According to DFT (PBE), InAlO3 [Cm] has a cell volume V of 231.8 Å³ and a number of formula units Z of 4. At the r2SCAN+D3(BJ) level, ordered IrSn0.5Ge0.5Se4 [P-1] shows a cell volume V (12 atoms) of 268.8 Å³. At the r2SCAN+rVV10 level, Th3Si5 [P-62m] shows a cell volume V (8 atoms) of 173.4 Å³. At the r2SCAN meta-GGA level, Ni3Zn2Ge [Cmmm] shows a cell volume V of 141.6 Å³, a number of formula units Z of 2 and a volume per atom of 11.80 Å³. According to HSEsol, AlB2-type CrB2 [P6/mmm] has a cell volume V of 23.25 Å³ and a number of atoms in the cell of 3. According to PET-MAD-S 1.6 (machine-learned potential), NbSiC2 [R3m] has a cell volume V (hexagonal axes) of 146.3 Å³, a number of formula units Z of 3 and a volume per atom of 12.19 Å³. According to DFT (PBEsol), MgMoO4 [Cmcm] has a cell volume V (24 atoms) of 314.0 Å³. According to DFT (PBEsol), FePt4PdSb [P4/mmm] has a cell volume V of 113.9 Å³ and a number of atoms in the cell of 7. At the PET-OMat-S (machine-learned potential) level, NbRuCoGa [F-43m] shows a cell volume V of 228.4 Å³ and a number of formula units Z of 4. At the r2SCAN meta-GGA level, TlBH4 [F-43m] shows a cell volume V (Z = 4) of 312.2 Å³. According to r2SCAN meta-GGA, CaThN2 [I41/amd] has a cell volume V (16 atoms) of 267.7 Å³. According to HSE06 hybrid DFT, Cs2CrF5 [P4/mmm] has a cell volume V of 177.1 Å³ and a number of atoms in the cell of 8.